Computed values

AgF<sub>8</sub>Li<sub>2</sub>Zn [Cmmm]
functional: DFT (r2SCAN)
frequency of the uppermost Zn NQR line: 3.68 MHz

PF3 [Ama2], -0.75% biaxial strain in the (100) plane
functional: rev-vdW-DF2
remark: doubtful
hole effective mass m<sub>h</sub>* harmonically averaged over directions: 6.207 m₀

AgCrF<sub>5</sub> [C2/m]
functional: r2SCAN+U
remark: has imaginary modes
most negative vibrational frequency of the lattice: -63 cm⁻¹
phonon cutoff frequency: 682 cm⁻¹
frequency of the highest longitudinal optical (LO) mode at the Γ point: 682 cm⁻¹

rhombohedral Sb [R-3m], dilute Pt solute
functional: r2SCAN+rVV10
remark: it replaces Sb
ΔH<sub>sol</sub> (elemental solute reference): 0.06 eV
dissolution enthalpy under solute-saturated conditions: 1.65 eV
relaxation volume ΔV<sub>rel</sub>: -27.8 Å³ per solute atom

MoPd<sub>2</sub> [Immm], lattice parameters set to TiPd<sub>2</sub> values
functional: DFT (r2SCAN)
⟨d<sub>NN</sub>⟩: 2.705 Å
average nearest-neighbor distance at the 12-coordinate Mo site: 2.800 Å

AgCa<sub>2</sub>Rh [Fm-3m]
functional: DFT (r2SCAN)
mean Bader effective charge Q<sub>B</sub> of Ca: 1.30 e
mean Bader effective charge Q<sub>B</sub> of Rh: -1.64 e
mean Bader effective charge Q<sub>B</sub> of Ag: -0.96 e

Sc3CuAu [P2/m]
functional: optB88-vdW
remark: doubtful: it includes the strain energy of another functional's geometry
formation energy: -0.36 eV/atom

F<sub>6</sub>GaNiTl [P312]
functional: DD-RSH-CAM
calculated bandgap energy: 8.03 eV

YNbO<sub>4</sub> (yttrium orthoniobate) [I4<sub>1</sub>/amd]
functional: DFT (r2SCAN)
Θ<sub>D</sub> (elastic): 425.1 K

C<sub>4</sub>Mo<sub>3</sub>NbTi<sub>4</sub> [R3m]
functional: PET-MAD-S 1.6 (machine-learned potential)
remark: doubtful: the cell is unstable against strain in DFT
arithmetic mean of the Voigt and Reuss shear moduli: 81.95 GPa
aggregate Young's modulus Y (VRH): 215.9 GPa
elastic stiffness c11: 319.9 GPa
elastic stiffness c12: 143.7 GPa
elastic stiffness c13: 122.7 GPa
elastic stiffness c33: 352.1 GPa

GaIn<sub>3</sub>Rh<sub>4</sub> [P4/mmm]
functional: DFT (r2SCAN)
nearest-neighbour bond length d(Rh–Ga): 2.61 Å
nearest-neighbour bond length d(Rh–In): 2.76 Å

Na4GeO4 [P-1], at 600 K
functional: DFT (r2SCAN)
median free path ℓ of the phonons that carry heat: 8.2 nm
median phonon group velocity (heat-carrying modes): 3.0 km/s
median relaxation time of heat-carrying phonons: 2.4 ps

AuAg2Zn [P4/mmm]
functional: DFT (r2SCAN)
lowest zone-center optical phonon frequency (negative if imaginary): 80.39 cm⁻¹

AuLaS<sub>2</sub> [Pbcm], neutral point defect S<sub>i</sub>, supercell of 32 atoms
functional: hybrid DFT (HSE06)
calculated largest energy gap near the Fermi level: 1.995 eV
calculated energy gap between occupied and unoccupied states: 1.995 eV

AlIr<sub>3</sub>Y<sub>2</sub> [R-3m], (01-12) face, a half-occupied layer of IrAl termination above Y
functional: DFT (r2SCAN)
work function φ: 3.67 eV

Cu2GeSeTe2 [Cmc21], neutral Se vacancy, 36-atom cell
functional: DFT (r2SCAN)
mean radial displacement of the defect's first coordination shell (positive outward): 0.004 Å
largest displacement of a host atom: 0.541 Å